First-principles data

When TiCo2P2 in I4/mmm (on the lattice of ZrCo2P2) is calculated with PBEsol+DMFT, the calculated band gap is 0.00 eV. We ran GGA-PBEsol on neutral antisite Ni on the Fe sublattice (next to 2 Co, 4 Fe, 5 Ni and 1 Pd) in Ni3PdCo2Fe6 in P2/m, monoclinic (24-atom cell, from the pure elements) and found that its formation energy is -0.12 eV. We ran HSE on a (110) film of Sc3AuAl2 (about 10 Å thick) (remark: doubtful: this k-mesh is coarse for a metal) and found that its work function is 3.70 eV. When K2PbB2O6 in R-3m, rhombohedral is calculated with r²SCAN, the electron mass (in the ab plane) is 0.30 m_e and the electron mass (along c) is 0.81 m_e. We ran HSE on a N dopant on a S site in Ga4LaNaS8 in Fddd, orthorhombic (site 32h at 0.0 0.34 0.5) and found that its transition level above valence band (0/-1) is 1.04 eV and its transition level below conduction band (0/-1) is 2.18 eV. When MnZr2Mg2 in I4/mmm, tetragonal (-2% uniaxial strain along [110]) is calculated with r²SCAN, the volume is 20.3 Å³ per atom. When K5C3N6 in Im-3m, cubic is calculated with r²SCAN, the interband ε2 (3 eV) is 0.00 and the interband ε2 (5 eV) is 0.11. We ran HSE06+D3(BJ) on V2NbS6 in Cm, monoclinic and found that its volume is 17.0 Å³ per atom.